Q: What does r2SCAN+rVV10 give for PaTlO3 [Pm-3m, #221]?
A: The density is 9.66 g/cm³ and the E_coh is 6.53 eV atom⁻¹.

Task: estimate the r2SCAN+rVV10 result for WNaS4 [P2, #3].
Answer: density 4.16 g/cm³, energy relative to competing phases 55 meV per atom and E_coh 4.40 eV atom⁻¹

Q: What does r2SCAN meta-GGA give for MnPb2 [I4/mcm] (remark: not the ground state)?
A: The density is 10.41 g/cm³, the mean nearest-neighbor separation is 3.005 angstrom, the cell parameter a is 7.140 angstrom, the c lattice constant is 5.875 angstrom and the Pb-site bond length averaged over the 15 nearest neighbours is 3.498 angstrom.

Task: estimate the r2SCAN meta-GGA result for GaZnNi3MnBaGeAs [P4/nmm, #129].
Answer: density 6.93 g/cm³, energy relative to competing phases 70 meV per atom, E_coh 3.87 eV atom⁻¹ and electronic density of states at the Fermi level N(EF) 0.55 per eV per atom

Q: What does r2SCAN meta-GGA give for MoO [P-1, #2]?
A: The density is 7.72 g/cm³, the energy relative to competing phases is 65 meV per atom, the E_coh is 5.75 eV atom⁻¹ and the electronic density of states at the Fermi level N(EF) is 0.28 per eV per atom.

Q: What does r2SCAN meta-GGA give for Pd2Ba3 [P63/mmc, #194]?
A: The density is 5.77 g/cm³, the energy relative to competing phases is 26 meV per atom, the E_coh is 3.34 eV atom⁻¹ and the electronic density of states at the Fermi level N(EF) is 0.35 per eV per atom.

Q: What does r2SCAN+rVV10 give for a-Y17.6Ta12Al5.6O64.8 (remark: a learned potential made the glass)?
A: The density is 6.203 g/cm³, the E is 111.360 GPa, the average cation coordination number is 6.033, the mean bond length ⟨d⟩ is 2.148 angstrom and the formation energy per atom is -3.487 eV atom⁻¹.

Task: estimate the r2SCAN meta-GGA result for IrMnO4 [Cmmm, #65].
Answer: density 8.56 g/cm³, energy relative to competing phases 35 meV per atom, E_coh 5.06 eV atom⁻¹ and electronic density of states at the Fermi level N(EF) 0.26 per eV per atom